With r2SCAN+rVV10, we obtain for cubic perovskite BaBiO3 a width of the clear window above the lowest plasmon of 1.02 eV, a width of the hyperbolic range of photon energy of 0.00 eV, a chroma C* of 28, a lightness L* of 23, a redness a* of 0.00 and a yellowness b* of -28.